Computed values

Task: estimate the DFT-r2SCAN result for Y2RuIrGa4 in Amm2.
Answer: Im ε_inter at ħω = 3 eV 12 and Im ε_inter at ħω = 5 eV 8.9

Task: estimate the r²SCAN+rVV10 result for Ag3AsSe4 in I-42m.
Answer: Im ε_inter at ħω = 3 eV 9.5 and Im ε_inter at ħω = 5 eV 5.4

Task: estimate the DFT-r2SCAN result for Al3Au2NiZr2Hf in Amm2.
Answer: Im ε_inter at ħω = 3 eV 14 and Im ε_inter at ħω = 5 eV 8.5

Task: estimate the DFT-r2SCAN result for ZnPtMg2 in Cmcm.
Answer: Im ε_inter at ħω = 0.5 eV 88, Im ε_inter at ħω = 0.75 eV 53, Im ε_inter at ħω = 1 eV 28, Im ε_inter at ħω = 1.25 eV 21, Im ε_inter at ħω = 1.5 eV 28 and Im ε_inter at ħω = 2 eV 20

Q: What does DFT-r2SCAN give for Ca2Pt3 in Cmce?
A: The Im ε_inter at ħω = 0.5 eV is 23, the Im ε_inter at ħω = 0.75 eV is 25, the Im ε_inter at ħω = 1 eV is 24, the Im ε_inter at ħω = 1.25 eV is 24, the Im ε_inter at ħω = 1.5 eV is 25 and the Im ε_inter at ħω = 2 eV is 14.

Task: estimate the DFT-r2SCAN result for SmCu2Si2 in I4/mmm.
Answer: Im ε_inter at ħω = 0.5 eV 13, Im ε_inter at ħω = 0.75 eV 16, Im ε_inter at ħω = 1 eV 13, Im ε_inter at ħω = 1.25 eV 16, Im ε_inter at ħω = 1.5 eV 19 and Im ε_inter at ħω = 2 eV 18

Q: What does DFT-r2SCAN give for ZnGa in Cmcm?
A: The Im ε_inter at ħω = 0.5 eV is 122, the Im ε_inter at ħω = 0.75 eV is 79, the Im ε_inter at ħω = 1 eV is 57, the Im ε_inter at ħω = 1.25 eV is 54, the Im ε_inter at ħω = 1.5 eV is 65 and the Im ε_inter at ħω = 2 eV is 38.

Task: estimate the DFT-r2SCAN result for MoPd3 in Pmmn.
Answer: Im ε_inter at ħω = 0.5 eV 39, Im ε_inter at ħω = 0.75 eV 42, Im ε_inter at ħω = 1 eV 53, Im ε_inter at ħω = 1.25 eV 56, Im ε_inter at ħω = 1.5 eV 44 and Im ε_inter at ħω = 2 eV 43